First-principles data

Task: estimate the r2SCAN result for Ca2InIr2 (space group #15).
Answer: EFG Vzz (Ca) 3.13 ×10²¹ V/m², Ca quadrupolar asymmetry parameter ηQ 0.66, magnitude of CQ(Ca) 3.09 MHz, highest Ca NQR frequency 0.631 MHz, EFG Vzz (In) -17.1 ×10²¹ V/m² and In quadrupolar asymmetry parameter ηQ 0.56

Q: What does r2SCAN give for K3CuGe4 (space group Pmmn)?
A: The EFG Vzz (Cu) is -8.12 ×10²¹ V/m², the Cu quadrupolar asymmetry parameter ηQ is 0.15, the magnitude of CQ(Cu) is 43.2 MHz and the highest Cu NQR frequency is 21.7 MHz.

Task: estimate the r2SCAN result for Ga3LiRu2 (space group #65).
Answer: EFG Vzz (Li) 0.27 ×10²¹ V/m², Li quadrupolar asymmetry parameter ηQ 0.11, magnitude of CQ(Li) 0.265 MHz, highest Li NQR frequency 0.133 MHz, EFG Vzz (Ru) -1.71 ×10²¹ V/m² and Ru quadrupolar asymmetry parameter ηQ 0.09

Q: What does r2SCAN give for CuGdO2 (space group #194)?
A: The EFG Vzz (Gd) is 25.0 ×10²¹ V/m², the Gd quadrupolar asymmetry parameter ηQ is 0.00, the magnitude of CQ(Gd) is 767 MHz, the highest Gd NQR frequency is 383 MHz, the EFG Vzz (Cu) is -9.10 ×10²¹ V/m² and the Cu quadrupolar asymmetry parameter ηQ is 0.00.